Computed values

- Co2CuHf (P4/mmm, tetragonal): r²SCAN number of electrons in occupied 5d states per Hf atom 3.3, centre of gravity of the occupied Hf 5d states with respect to the Fermi energy -3.18 eV, number of electrons in occupied 3d states per Co atom 7.9, centre of gravity of the occupied Co 3d states with respect to the Fermi energy -1.94 eV, number of electrons in occupied 3d states per Cu atom 9.6, centre of gravity of the occupied Cu 3d states with respect to the Fermi energy -3.79 eV